First-principles data

Calculations on BaTh2P3 (P63/mmc) with r2SCAN+rVV10 yield a formation energy relative to the convex hull of 4 meV/atom, a cohesive energy Ec of 5.89 eV atom⁻¹, an electronic DOS g(EF) of 0.32 per eV per atom, a Sommerfeld parameter γ from the bare DOS at EF of 4.50 mJ/(mol K²), a crystal density of 6.90 g/cm^3 and a formation energy per atom including spin-orbit coupling of -1.632 eV atom⁻¹. Calculations on La2MgCu3Zn4 (P-4m2) with r2SCAN yield a formation energy relative to the convex hull of 70 meV/atom, a cohesive energy Ec of 2.94 eV atom⁻¹, an electronic DOS g(EF) of 0.67 per eV per atom, a Sommerfeld parameter γ from the bare DOS at EF of 15.9 mJ/(mol K²) and a crystal density of 6.53 g/cm^3.